Computed values

| Crystal | Symmetry | Case | Functional | Remark | Result |
|---|---|---|---|---|---|
| amorphous Sn51Zn18In17Ga14 oxide | - | - | r2SCAN+rVV10 | a learned potential made the glass | k_min(300 K) in the Cahill-Pohl model 0.96 W m⁻¹ K⁻¹; Cahill–Pohl κ_min in the high-temperature limit 1.1 W m⁻¹ K⁻¹; compressional wave velocity 5.13 km/s; shear sound velocity 2.64 km/s |
| CsGdS2 | P63/mmc, hexagonal | - | r2SCAN+rVV10 shifted to the HSE06 gap | - | threshold energy for direct absorption of 1 per micrometer 3.58 eV; calculated blueshift of the absorption onset from the bandgap 0.47 eV; threshold energy for direct absorption of 10 per micrometer 3.73 eV; direct optical absorption coefficient α at λ = 589 nm 0.00 per μm; ideal PCE at 0.5 μm absorber thickness (direct transitions only) 1.5 % |
| Sr2Ni3CuGe2 | P3m1, trigonal | - | r²SCAN | - | V_zz(Cu) 7.04 ×10²¹ V/m²; Cu quadrupolar asymmetry parameter η_Q 0.00; magnitude of the Cu quadrupole coupling constant 37.5 MHz; position of the highest-frequency peak in the copper NQR spectrum 18.7 MHz |
| YbRu2Si2 | I4/mmm | - | r²SCAN | - | R at λ = 450 nm 41 %; R at λ = 550 nm 48 %; R at λ = 633 nm 47 %; R at λ = 650 nm 48 % |
| FeIr | Pm-3m, cubic | - | r²SCAN | - | electron occupation of the 3d subshell per iron atom 6.4; mean energy of the filled iron 3d states measured from the Fermi level -4.26 eV; electron occupation of the 5d subshell per iridium atom 8.1; mean energy of the filled iridium 5d states measured from the Fermi level -3.84 eV |
| PbPdF4 | I4/mcm | - | r²SCAN | - | V_zz(Pb) 8.84 ×10²¹ V/m²; Pb quadrupolar asymmetry parameter η_Q 0.00; V_zz(F) 12.8 ×10²¹ V/m²; F quadrupolar asymmetry parameter η_Q 0.45 |
| Ni2ScAsO6 | R3, rhombohedral | - | r2SCAN+U | - | hull distance 44 meV/atom; volumetric mass density 5.49 g/cm³ |
| La3AuZn2 | P4/mmm, tetragonal | - | PET-OMAD-S (machine-learned potential) | doubtful: it relaxed to a cell whose proportions differ from the given one's by over 8%; without LO-TO splitting | ω_max(Γ) 119 cm-1 |
| Zr3P | P42/n, tetragonal | (310) facet | r²SCAN | - | specific surface energy 1.9 J/m² |
| HgAsP | R3m, rhombohedral | - | MACE-MPA-0 (machine-learned potential) | - | cell volume per atom 28 Å³ per atom |
| Cs2HgAsBr6 | Fm-3m, cubic | (211) facet | r2SCAN+rVV10 | - | electron work function 4.7 eV |
| SrCu2O3 | Cmmm, orthorhombic | - | mBEEF | - | electronic DOS in a window of about ±0.4 eV centered on the Fermi energy 0.295 states/eV per atom |